non-crystalline (HfO$_{2}$)$_{0.83}$(Al$_{2}$O$_{3}$)$_{0.17}$; r²SCAN+rVV10 (remark: a learned potential made the glass); harmonic heat capacity (500 K) 0.380 J/(g K); harmonic heat capacity (600 K) 0.394 J/(g K)
zinc-blende gallium monophosphide (F$\bar{4}$3m, No. 216), gallium–phosphorus divacancy (V$_\text{Ga}$–V$_\text{P}$); r2SCAN (remark: v_Ga can rearrange into a lower defect; v_P can rearrange into a lower defect); binding energy (positive if they attract) (v_Ga(0) + v_P(+2) → v_Ga–v_P(+2)) 2.03 eV; binding energy (positive if they attract) (v_Ga(0) + v_P(+1) → v_Ga–v_P(+1)) 1.98 eV; binding energy (positive if they attract) (v_Ga(-1) + v_P(+1) → v_Ga–v_P(0)) 2.17 eV; binding energy (positive if they attract) (v_Ga(-3) + v_P(+1) → v_Ga–v_P(-2)) 2.29 eV; binding energy (positive if they attract) (v_Ga(-2) + v_P(-1) → v_Ga–v_P(-3)) 1.48 eV